DFT results

Within r2SCAN+SOC, Ca3Ga2Sb4 (C2/c) is found to have a formation energy per atom of -0.78 eV/atom.